compound, space group, case, method, remark, mean electron mass [electron masses]
Cd3BeTe3S, Cm, -, vdW-DF3-opt2, -, 0.10
K3BeF5, I4/mcm, -, r2SCAN, -, 0.56
FeMn3Cl8, C2/m, -, r2SCAN+U+rVV10, -, 4.80
HoK3Br6, P2_1/c, -, r2SCAN+rVV10, -, 7.60
InSbS3, Cmc2_1, -, LDA, -, 0.27
MoLiFr2F6, Fm-3m, -, r2SCAN+U, -, 3.70
C10H8CuN2O6V2, P-1, -, r2SCAN+rVV10, -, 28.00
Li4VBr6F, Cm, -, r2SCAN+U+rVV10, -, 26.00
Ba2TeCl2, P-3m1, -, r2SCAN+rVV10, -, 0.66
Bi2Ru2O7, Fd-3m, -, HSE06, -, 0.98
C13H6F4O4Te, P212121, -, r2SCAN+D3(BJ), doubtful, 4.09
RbSr2NbO5, Immm, -, r2SCAN, -, 1.60
Ca4H6BrCl, C2/m, -, r2SCAN, doubtful, 0.60
PdCaO3, P6_3mc, constrained to the CaNiO3 lattice, r2SCAN, -, 1.16
VLi2NaSe4, I-42m, -, r2SCAN+rVV10, -, 1.80
Sr2PrInSe5, Cmc21, -, HSE06 with spin-orbit coupling where it matters, without spin-orbit coupling, 0.26